Simulation summary

## C7H7N3OS (P-1)
r²SCAN+rVV10 shifted to the HSE06 gap results
direct absorption edge (α = 1 μm⁻¹): 3.76 eV
computed absorption threshold measured from the band-gap energy: 0.04 eV
direct absorption edge (α = 10 μm⁻¹): 3.97 eV
589 nm absorption coefficient due to k-conserving transitions: 0.00 per μm
ideal PCE at 0.5 μm absorber thickness (direct transitions only): 0.4 %

## C8H17N5O2 (P-1)
r²SCAN+rVV10 shifted to the HSE06 gap results
direct absorption edge (α = 1 μm⁻¹): 5.30 eV
computed absorption threshold measured from the band-gap energy: 0.07 eV
direct absorption edge (α = 10 μm⁻¹): 5.31 eV
589 nm absorption coefficient due to k-conserving transitions: 0.00 per μm
ideal PCE at 0.5 μm absorber thickness (direct transitions only): 0.0 %

## Rb3Fe(PO4)2 (C2/m)
r²SCAN+U shifted to the HSE06 gap results
direct absorption edge (α = 1 μm⁻¹): 3.54 eV
computed absorption threshold measured from the band-gap energy: 0.09 eV
direct absorption edge (α = 10 μm⁻¹): 3.71 eV
589 nm absorption coefficient due to k-conserving transitions: 0.00 per μm
ideal PCE at 0.5 μm absorber thickness (direct transitions only): 1.2 %

## Mg2PtO4 (Imma)
r²SCAN shifted to the HSE06 gap results
direct absorption edge (α = 1 μm⁻¹): 3.86 eV
computed absorption threshold measured from the band-gap energy: 0.96 eV
589 nm absorption coefficient due to k-conserving transitions: 0.00 per μm
ideal PCE at 0.5 μm absorber thickness (direct transitions only): 0.4 %

## C6H6N4 (P21/c)
r²SCAN+rVV10 shifted to the HSE06 gap results
direct absorption edge (α = 1 μm⁻¹): 4.63 eV
computed absorption threshold measured from the band-gap energy: 0.02 eV
direct absorption edge (α = 10 μm⁻¹): 4.82 eV
589 nm absorption coefficient due to k-conserving transitions: 0.00 per μm
ideal PCE at 0.5 μm absorber thickness (direct transitions only): 0.0 %

## C32H28N2S4 (P-1)
r²SCAN+rVV10 shifted to the HSE06 gap results
direct absorption edge (α = 1 μm⁻¹): 3.72 eV
computed absorption threshold measured from the band-gap energy: 0.02 eV
direct absorption edge (α = 10 μm⁻¹): 4.04 eV
589 nm absorption coefficient due to k-conserving transitions: 0.00 per μm
ideal PCE at 0.5 μm absorber thickness (direct transitions only): 0.5 %

## CuPtF6 (Cc)
r²SCAN shifted to the HSE06 gap results
direct absorption edge (α = 1 μm⁻¹): 3.63 eV
computed absorption threshold measured from the band-gap energy: 0.01 eV
direct absorption edge (α = 10 μm⁻¹): 3.67 eV
589 nm absorption coefficient due to k-conserving transitions: 0.00 per μm
ideal PCE at 0.5 μm absorber thickness (direct transitions only): 0.7 %

## La4FeGa3O12 (P-1)
r²SCAN+U shifted to the HSE06 gap results
direct absorption edge (α = 1 μm⁻¹): 3.99 eV
computed absorption threshold measured from the band-gap energy: 0.21 eV
direct absorption edge (α = 10 μm⁻¹): 4.97 eV
589 nm absorption coefficient due to k-conserving transitions: 0.00 per μm
ideal PCE at 0.5 μm absorber thickness (direct transitions only): 0.1 %

## K2MgMnCl6 (R-3m)
r²SCAN+U+rVV10 shifted to the HSE06 gap results
direct absorption edge (α = 1 μm⁻¹): 6.04 eV
computed absorption threshold measured from the band-gap energy: 0.74 eV
direct absorption edge (α = 10 μm⁻¹): 6.62 eV
589 nm absorption coefficient due to k-conserving transitions: 0.00 per μm
ideal PCE at 0.5 μm absorber thickness (direct transitions only): 0.0 %

## CaFeO2Cl (C2/m)
r²SCAN+U shifted to the HSE06 gap results
direct absorption edge (α = 1 μm⁻¹): 3.76 eV
computed absorption threshold measured from the band-gap energy: 0.03 eV
direct absorption edge (α = 10 μm⁻¹): 3.96 eV
589 nm absorption coefficient due to k-conserving transitions: 0.00 per μm
ideal PCE at 0.5 μm absorber thickness (direct transitions only): 0.4 %

## Pb2HfTiO6 (I4mm)
r²SCAN shifted to the HSE06 gap + SOC results
direct absorption edge (α = 1 μm⁻¹): 3.74 eV
computed absorption threshold measured from the band-gap energy: 0.39 eV
direct absorption edge (α = 10 μm⁻¹): 4.28 eV
589 nm absorption coefficient due to k-conserving transitions: 0.00 per μm
ideal PCE at 0.5 μm absorber thickness (direct transitions only): 0.4 %

## YCrF5 (P2_1/c)
r²SCAN+U shifted to the HSE06 gap results
direct absorption edge (α = 1 μm⁻¹): 4.78 eV
computed absorption threshold measured from the band-gap energy: 0.41 eV
direct absorption edge (α = 10 μm⁻¹): 7.34 eV
589 nm absorption coefficient due to k-conserving transitions: 0.00 per μm
ideal PCE at 0.5 μm absorber thickness (direct transitions only): 0.0 %

## Cs2FeGaS4 (C2)
r²SCAN+rVV10 shifted to the HSE06 gap results
direct absorption edge (α = 1 μm⁻¹): 3.00 eV
computed absorption threshold measured from the band-gap energy: 0.04 eV
direct absorption edge (α = 10 μm⁻¹): 3.40 eV
589 nm absorption coefficient due to k-conserving transitions: 0.00 per μm
ideal PCE at 0.5 μm absorber thickness (direct transitions only): 4.3 %

## Ba2Co(PO4)2 (P2_1/c)
r²SCAN+U shifted to the HSE06 gap results
direct absorption edge (α = 1 μm⁻¹): 5.29 eV
computed absorption threshold measured from the band-gap energy: 0.40 eV
direct absorption edge (α = 10 μm⁻¹): 7.00 eV
589 nm absorption coefficient due to k-conserving transitions: 0.00 per μm
ideal PCE at 0.5 μm absorber thickness (direct transitions only): 0.0 %

## LaAgTa2O7 (I-4m2)
r²SCAN shifted to the HSE06 gap results
direct absorption edge (α = 1 μm⁻¹): 4.48 eV
computed absorption threshold measured from the band-gap energy: 1.48 eV
direct absorption edge (α = 10 μm⁻¹): 5.26 eV
589 nm absorption coefficient due to k-conserving transitions: 0.00 per μm
ideal PCE at 0.5 μm absorber thickness (direct transitions only): 0.2 %

## Cs2Li2PuO4 (C2/m)
r²SCAN shifted to the HSE06 gap results
direct absorption edge (α = 1 μm⁻¹): 3.61 eV
computed absorption threshold measured from the band-gap energy: 0.15 eV
direct absorption edge (α = 10 μm⁻¹): 4.96 eV
589 nm absorption coefficient due to k-conserving transitions: 0.00 per μm
ideal PCE at 0.5 μm absorber thickness (direct transitions only): 0.5 %